1. NaCuMn3Se4 [P-43m], (221) surface: r2SCAN (remark: may be polar) E_surf 0.6 J/m2
2. Cs₆AlAs₃ [P2₁/m, No. 11]: HSE06 computed smallest valence-to-conduction band separation at the same k-point 1.49 eV, computed band gap with SOC 1.38 eV
3. KNaRuCl6 [P-31c]: HSE06 computed smallest valence-to-conduction band separation at the same k-point 1.88 eV
4. Mo₂S₃ [P2₁/m, No. 11]: HSE06+D3 cell length a 5.975 Å, lattice parameter b 3.145 Å, lattice constant c 8.508 Å, angle β between lattice vectors a and c 102.23 deg